Calculated properties

formula	symmetry	system	method	rise of the phonon-limited resistivity with temperature at 300 K in r2SCAN, with any correction for spin-orbit coupling [% per K]
HfNb2C3	I4/mmm	spin-orbit: if heavy	Ziman's formula (on r2SCAN's electron-phonon coupling, with PBEsol's spin-orbit correction)	0.401
WAlSi	No. 43	spin-orbit: if heavy	Ziman's formula (on r2SCAN's electron-phonon coupling, with PBEsol's spin-orbit correction)	0.388
1T-TiTe2	No. 164	-	Ziman's formula (on r2SCAN's electron-phonon coupling, with PBEsol's spin-orbit correction)	0.354